Sc2NiGa in No. 123 by DFT-PBEsol -> conventional cell volume 66.99 Å³, number of formula units Z 1
HgZn2PSb in No. 99 by PBE+D3(BJ) -> conventional cell volume 115.4 Å³, number of formula units Z 1
Cs3RbSe2 in No. 69 by DFT-r2SCAN -> unit cell volume (48 atoms) 2330 Å³
AgNiNb2Se6 in No. 160 by r2SCAN+rVV10 -> cell volume V (hexagonal axes) 609.6 Å³, number of formula units Z 3
LiSrRhF6 in P312 by DFT-PBEsol -> cell volume V 123.9 Å³, number of atoms in the cell 9
GaAlP2 in C2/m by PBEsol+D3 -> volume of the conventional unit cell 329.5 Å³, number of atoms in the cell 16
CuAs2O6 in No. 12 by r2SCAN+U -> conventional cell volume (Z = 2) 178.2 Å³
Nb3Ag in No. 129 by DFT-r2SCAN -> unit cell volume (Z = 4) 286.6 Å³, volume per atom 17.91 Å³